Simulation summary

r²SCAN run on HfPt₉Zn₂ (P4/mmm, no. 123) finished: dNN(Pt–Zn) = 2.72 Å, distance between nearest platinum atoms = 2.76 Å, dNN(Hf–Pt) = 2.79 Å
r²SCAN run on V₃Fe (Pm3̄n, no. 223) finished: shear modulus G = 88.2 GPa, modulus of elasticity in tension = 228 GPa, ν = 0.29, density = 6.94 g/cc, inverse volume compressibility = 184 GPa, Ranganathan–Ostoja-Starzewski anisotropy index = 0.54
PBEsol run on Be₆Si₅O₁₂ (I4̄3m, no. 217) finished: magnetic moment = 0.00 μB/atom
PBEsol run on KGaSnS₄ (I4̄, no. 82) finished: lowest zone-center optical phonon frequency (negative if imaginary) = 66.77 cm⁻¹, relative permittivity εr (electronic contribution, averaged over directions) = 4.901, static refractive index n(0) averaged over directions = 2.214, refractive index difference ne − no = -0.056